Formula & Space group & System & Theory & Remark & Result \\
\hline
GaAl$_{3}$O$_{6}$ & R-3, rhombohedral & - & r²SCAN & - & bulk modulus B 251 GPa \\
MgNiGe & P4/nmm, tetragonal & - & r²SCAN & - & electrical resistivity due to phonon scattering at room temperature in the direction of highest conductivity, calculated with r²SCAN 15.93 uOhm cm; resistivity ratio of the least conductive to the most conductive direction at the r2SCAN level 1.19; ρ$_{ph}$(77 K) from Ziman's formula with r2SCAN 2.92 uOhm cm; temperature coefficient of the phonon-limited resistivity at room temperature in r2SCAN 0.357 % per K; Drude relaxation time at room temperature (r2SCAN) 8.6 fs; intraband plasma energy at the r2SCAN level 5.81 eV \\
Ti3STe5 & P3m1 & - & HSE & doubtful: it includes the strain energy of another functional's geometry & formation energy from the elements -0.9 eV atom⁻¹ \\
CoPt$_{5}$(10-10) & P-62m, hexagonal & 12.3 Å film & HSE & - & magnetic moment per atom 0.8 Bohr magnetons per atom \\
GeS$_{2}$ (germanium disulfide) & I-42d, tetragonal & mobile electrons & r2SCAN with spin–orbit coupling & - & Seebeck coefficient (1e+18 cm⁻³ doping, 900 K) -754 μV K⁻¹; Seebeck coefficient (1e+19 cm⁻³ doping, 900 K) -556 μV K⁻¹; Seebeck coefficient (1e+20 cm⁻³ doping, 900 K) -360 μV K⁻¹; Seebeck coefficient (1e+21 cm⁻³ doping, 900 K) -185 μV K⁻¹ \\
BaSrCaMg & Pm, monoclinic & 2 + 2 superlattice & r²SCAN & - & average volume per atom 46 Å^3/atom \\
RhCu$_{5}$Au$_{6}$ & Immm, orthorhombic & - & r²SCAN & - & average imaginary part of the interband relative permittivity (800–2500 nm) 38 \\
CHKN2 & P212121 & - & r2SCAN+rVV10 & - & elastic tensor component C$_{11}$ 44.7 GPa; elastic tensor component C$_{12}$ 20.7 GPa; elastic tensor component C$_{13}$ 22.5 GPa; elastic tensor component C$_{22}$ 43.6 GPa; elastic tensor component C$_{23}$ 18.3 GPa; elastic tensor component C$_{33}$ 42.3 GPa \\
Zn$_{5}$Al$_{2}$S$_{8}$ & I-4m2, tetragonal & holes & r2SCAN with spin–orbit coupling & - & largest ratio of power factor to scattering time at room temperature 21 ×10¹⁰ W/(m K² s); largest ratio of power factor to scattering time at 600 K 39 ×10¹⁰ W/(m K² s); largest ratio of power factor to scattering time at 900 K 46 ×10¹⁰ W/(m K² s) \\
WPt$_{12}$Zn$_{3}$ & P4/mmm, tetragonal & - & r²SCAN & - & Drude plasma energy ħΩ_p 3.62 eV; √⟨v_F²⟩ 3.01 ×10⁵ m/s; interconnect figure of merit ρλ 12.6 ×10⁻¹⁶ Ω m²; minimum unscreened plasma frequency 2.51 eV; ω$_{p}$,max 4.06 eV; product of resistivity and electron mean free path along the most favourable axis 10.1 ×10⁻¹⁶ Ω m² \\
BaCr$_{2}$As$_{2}$ & I4/mmm, tetragonal & - & r²SCAN & - & volumetric expansion from zero-point vibrations relative to the static lattice 0.48 % of volume; average atomic volume at room temperature 22.96 Å^3/atom; theoretical density at a temperature of 300 K 5.66 g/cc; B$_{static}$ 54 GPa; K(T = 0 K) 53 GPa; K(T = 300 K) 51 GPa \\
BiSbTe$_{2}$S & R3m, rhombohedral & - & r2SCAN+rVV10 & - & specific isochoric heat capacity c$_{v}$ at T = 298 K 0.197 kJ/(kg K) \\
Ba₂LaRuO₆ & R3̄ & -1% [112̄0] uniaxial strain & HSE & not the ground state & lattice parameter c 14.73 Å; density 6.536 g/cc; avg. NN distance r$_{NN}$ 2.149 Å; minimum first-shell coordination distance d$_{min}$ of Ba 2.750 Å; maximum first-shell bond length around barium 3.182 Å; mean lateral strain ε$_{lat}$ 0.479 % \\
Pb$_{3}$VCl$_{8}$ & C222, orthorhombic & - & r2SCAN+U+rVV10 shifted to the HSE06 gap & - & static index of refraction (electronic only) 1.96; high-frequency dielectric constant ε$_{∞}$ 3.83; real refractive index (589 nm) 2.04; Δn(λ → ∞) 0.077; refractive-index anisotropy at 589 nm 0.110; photon energy at which the direct absorption coefficient reaches 1 μm⁻¹ 2.80 eV \\
RbAgAl2Cl8 & P-3 & - & r2SCAN+rVV10 shifted to the HSE06 gap & - & static index of refraction (electronic only) 1.68; high-frequency dielectric constant ε$_{∞}$ 2.84; real refractive index (589 nm) 1.70; Δn(λ → ∞) 0.001; refractive-index anisotropy at 589 nm 0.001; Abbe number V$_{d}$ 50 \\
Na5ReO6 & C2/m & electrons & HSE06 with spin–orbit coupling & - & Seebeck coefficient (1e+18 cm⁻³ doping, 300 K) -661 μV K⁻¹; Seebeck coefficient (1e+19 cm⁻³ doping, 300 K) -463 μV K⁻¹; Seebeck coefficient (1e+20 cm⁻³ doping, 300 K) -270 μV K⁻¹; Seebeck coefficient (1e+21 cm⁻³ doping, 300 K) -107 μV K⁻¹ \\